{"formula": "YCu8Zn3", "sg": "P3m1", "xc": "r2SCAN meta-GGA", "hull distance [meV atom⁻¹]": 99, "cohesive energy Ec [eV atom⁻¹]": 3.38, "N(EF) [per eV per atom]": 0.40, "unrenormalised electronic heat capacity coefficient [mJ/(mol K²)]": 11.4, "mass density [g/cm^3]": 8.01}
{"formula": "CS4Y5", "sg": "I4/mmm", "xc": "r2SCAN meta-GGA", "hull distance [meV atom⁻¹]": 72, "cohesive energy Ec [eV atom⁻¹]": 5.95, "N(EF) [per eV per atom]": 0.32, "unrenormalised electronic heat capacity coefficient [mJ/(mol K²)]": 7.6, "mass density [g/cm^3]": 4.76}
{"formula": "AlCoIrTi", "sg": "P4222", "case": "in the unit cell of TiCoNiAl", "xc": "PBEsol+DMFT", "electronic heat capacity coefficient [mJ/(mol K²)]": 14.092}
{"formula": "AuF4", "sg": "Fdd2", "xc": "r2SCAN meta-GGA", "isochoric molar heat capacity at 50 K [J/(mol K)]": 30.0, "isochoric molar heat capacity at 100 K [J/(mol K)]": 58.5, "isochoric molar heat capacity at 200 K [J/(mol K)]": 89.5, "isochoric molar heat capacity at 298 K [J/(mol K)]": 104.5, "isochoric molar heat capacity at 600 K [J/(mol K)]": 118.5, "isochoric molar heat capacity at 1000 K [J/(mol K)]": 122.5}
{"formula": "O10Os3P2Ru", "sg": "C2/m", "xc": "PBEsol+DMFT", "remark": "doubtful: the k-mesh, or the interpolation on it, may be too coarse", "electronic heat capacity coefficient [mJ/(mol K²)]": 3.74}
{"formula": "BaGa2In2", "sg": "I4/mmm", "xc": "r2SCAN meta-GGA", "hull distance [meV atom⁻¹]": 42, "cohesive energy Ec [eV atom⁻¹]": 2.97, "N(EF) [per eV per atom]": 0.34, "unrenormalised electronic heat capacity coefficient [mJ/(mol K²)]": 4.05, "mass density [g/cm^3]": 6.29}
{"formula": "In4Mg3", "sg": "I4/mmm", "xc": "r2SCAN meta-GGA", "hull distance [meV atom⁻¹]": 68, "cohesive energy Ec [eV atom⁻¹]": 2.16, "N(EF) [per eV per atom]": 0.40, "unrenormalised electronic heat capacity coefficient [mJ/(mol K²)]": 6.65, "mass density [g/cm^3]": 5.27}
{"formula": "Au4Ba8Ca", "sg": "C2/m", "xc": "r2SCAN meta-GGA", "hull distance [meV atom⁻¹]": 41, "cohesive energy Ec [eV atom⁻¹]": 2.96, "N(EF) [per eV per atom]": 0.85, "unrenormalised electronic heat capacity coefficient [mJ/(mol K²)]": 26.1, "mass density [g/cm^3]": 5.01, "formation energy with SOC [eV atom⁻¹]": -0.490}
{"formula": "CrNi4", "sg": "I4/m", "xc": "PBEsol+DMFT", "electronic heat capacity coefficient [mJ/(mol K²)]": 26.595}
{"formula": "TaIr3", "sg": "P63/mmc", "xc": "r2SCAN meta-GGA", "hull distance [meV atom⁻¹]": 15, "cohesive energy Ec [eV atom⁻¹]": 8.07, "N(EF) [per eV per atom]": 0.33, "unrenormalised electronic heat capacity coefficient [mJ/(mol K²)]": 3.12, "mass density [g/cm^3]": 21.24, "formation energy with SOC [eV atom⁻¹]": -0.734, "observed": "TaIr3 (Pm-3m): density 20.6 g/cm³ (approximate)"}
{"formula": "S2Se2Te2TiW2", "sg": "P3m1", "xc": "PBEsol+DMFT", "electronic heat capacity coefficient [mJ/(mol K²)]": 11.097}
{"formula": "MoCo2Ni", "sg": "I4/mmm", "xc": "r2SCAN meta-GGA", "hull distance [meV atom⁻¹]": 119, "cohesive energy Ec [eV atom⁻¹]": 4.84, "N(EF) [per eV per atom]": 0.53, "unrenormalised electronic heat capacity coefficient [mJ/(mol K²)]": 5.00, "mass density [g/cm^3]": 9.40}
{"formula": "InSe2Y", "sg": "R-3m", "xc": "PET-OMAD-S (machine-learned potential)", "lowest optical-branch frequency at the BZ center (negative for an imaginary mode) [cm⁻¹]": 50.71, "orientation-averaged linear thermal expansion coefficient αL(300 K) [10⁻⁶/K]": 22.11, "in-plane (⊥ c) coefficient of linear thermal expansion at 300 K [10⁻⁶/K]": 13.16, "linear thermal expansion coefficient parallel to the c axis at 300 K [10⁻⁶/K]": 39.99, "Grüneisen γ(300 K)": 1.758, "isobaric heat capacity Cp at T = 300 K [J/(mol K)]": 100.64}
{"formula": "Cu2HgSiSe4", "sg": "I-42m", "xc": "DFT (PBEsol)", "lowest optical-branch frequency at the BZ center (negative for an imaginary mode) [cm⁻¹]": 33.89, "orientation-averaged linear thermal expansion coefficient αL(300 K) [10⁻⁶/K]": 7.411, "Grüneisen γ(300 K)": 0.876, "isobaric heat capacity Cp at T = 300 K [J/(mol K)]": 188.16, "entropy at 298.15 K [J/(mol K)]": 306.00}
{"formula": "LaNiRhSi2", "sg": "P4/nmm", "xc": "r2SCAN meta-GGA", "hull distance [meV atom⁻¹]": 0.0, "cohesive energy Ec [eV atom⁻¹]": 5.65, "N(EF) [per eV per atom]": 0.35, "unrenormalised electronic heat capacity coefficient [mJ/(mol K²)]": 4.15, "mass density [g/cm^3]": 7.10}
{"formula": "C4Cr2TaTi", "sg": "R-3m", "case": "in the unit cell of ZrTaCr2C4", "xc": "PBEsol+DMFT", "electronic heat capacity coefficient [mJ/(mol K²)]": 33.064}
{"formula": "GaLaNiRh", "sg": "R3m", "xc": "r2SCAN meta-GGA", "hull distance [meV atom⁻¹]": 49, "cohesive energy Ec [eV atom⁻¹]": 4.87, "N(EF) [per eV per atom]": 0.51, "unrenormalised electronic heat capacity coefficient [mJ/(mol K²)]": 4.84, "mass density [g/cm^3]": 8.01}
{"formula": "Ca2Ga5Zn3", "sg": "Ibam", "xc": "r2SCAN meta-GGA", "hull distance [meV atom⁻¹]": 8, "cohesive energy Ec [eV atom⁻¹]": 2.69, "N(EF) [per eV per atom]": 0.27, "unrenormalised electronic heat capacity coefficient [mJ/(mol K²)]": 6.3, "mass density [g/cm^3]": 5.50}
{"formula": "Ba5FO12V3 apatite", "xc": "r2SCAN meta-GGA", "vibrational entropy at 50 K [J/(mol K)]": 65, "vibrational entropy at 100 K [J/(mol K)]": 189, "vibrational entropy at 200 K [J/(mol K)]": 395, "vibrational entropy at 298 K [J/(mol K)]": 548, "vibrational entropy at 600 K [J/(mol K)]": 867, "vibrational entropy at 1000 K [J/(mol K)]": 1121}
{"formula": "Fe2TaY", "sg": "P4/mmm", "xc": "r2SCAN meta-GGA", "hull distance [meV atom⁻¹]": 213, "cohesive energy Ec [eV atom⁻¹]": 5.20, "N(EF) [per eV per atom]": 0.88, "unrenormalised electronic heat capacity coefficient [mJ/(mol K²)]": 8.28, "mass density [g/cm^3]": 8.94, "formation energy with SOC [eV atom⁻¹]": 0.146}
{"formula": "MnNi5Zn4", "sg": "P4/mmm", "xc": "r2SCAN meta-GGA", "hull distance [meV atom⁻¹]": 16, "cohesive energy Ec [eV atom⁻¹]": 3.49, "N(EF) [per eV per atom]": 0.37, "unrenormalised electronic heat capacity coefficient [mJ/(mol K²)]": 8.8, "mass density [g/cm^3]": 8.63}
{"formula": "Br2PaTe2", "sg": "C2/m", "xc": "r²SCAN+rVV10", "hull distance [meV atom⁻¹]": 3, "cohesive energy Ec [eV atom⁻¹]": 4.16, "N(EF) [per eV per atom]": 0.39, "unrenormalised electronic heat capacity coefficient [mJ/(mol K²)]": 4.55, "mass density [g/cm^3]": 6.58, "formation energy with SOC [eV atom⁻¹]": -1.200}
{"formula": "Hf2Si2Ta", "sg": "P4/mbm", "xc": "r²SCAN, quasi-harmonic to first order, at constant pressure, with the electrons' part, if any", "heat capacity at constant pressure at 300 K (r2SCAN) [J/(mol K)]": 113.5}
{"formula": "Te3V2", "sg": "C2/m", "xc": "PBEsol+DMFT", "electronic heat capacity coefficient [mJ/(mol K²)]": 11.205}
{"formula": "InRbSn", "sg": "P4/nmm", "xc": "r2SCAN meta-GGA", "hull distance [meV atom⁻¹]": 14, "cohesive energy Ec [eV atom⁻¹]": 2.45, "N(EF) [per eV per atom]": 0.24, "unrenormalised electronic heat capacity coefficient [mJ/(mol K²)]": 1.65, "mass density [g/cm^3]": 4.89, "formation energy with SOC [eV atom⁻¹]": -0.313}
{"formula": "AlGaMgO4", "sg": "P4122", "xc": "r²SCAN, harmonic, at constant volume", "r2SCAN harmonic phonon heat capacity at 298 K [J/(mol K)]": 119.7}
{"formula": "HfTiCN", "sg": "R3m", "xc": "PBEsol+DMFT", "electronic heat capacity coefficient [mJ/(mol K²)]": 3.152}
{"formula": "CuMg8Pt2", "sg": "Immm", "xc": "r2SCAN meta-GGA", "hull distance [meV atom⁻¹]": 57, "cohesive energy Ec [eV atom⁻¹]": 3.05, "N(EF) [per eV per atom]": 0.34, "unrenormalised electronic heat capacity coefficient [mJ/(mol K²)]": 8.7, "mass density [g/cm^3]": 5.36, "formation energy with SOC [eV atom⁻¹]": -0.407}
{"formula": "GaIn6Mg2", "sg": "C2/m", "xc": "r2SCAN meta-GGA", "cohesive energy Ec [eV atom⁻¹]": 2.33, "N(EF) [per eV per atom]": 0.38, "unrenormalised electronic heat capacity coefficient [mJ/(mol K²)]": 8.01, "mass density [g/cm^3]": 6.30}
{"formula": "Cr4S8Si", "sg": "F-43m", "xc": "r²SCAN+U, quasi-harmonic to first order, at constant pressure, with the electrons' part, if any", "isobaric heat capacity Cp at 300 K from r2SCAN with a Hubbard U correction [J/(mol K)]": 283}
{"formula": "ZrVCu2Ge4", "sg": "P4mm", "xc": "PBEsol+DMFT", "electronic heat capacity coefficient [mJ/(mol K²)]": 6.192}
{"formula": "Ir3Si2Y", "sg": "Imma", "xc": "r2SCAN meta-GGA", "hull distance [meV atom⁻¹]": 31, "cohesive energy Ec [eV atom⁻¹]": 6.85, "N(EF) [per eV per atom]": 0.23, "unrenormalised electronic heat capacity coefficient [mJ/(mol K²)]": 3.24, "mass density [g/cm^3]": 12.51, "formation energy with SOC [eV atom⁻¹]": -1.019}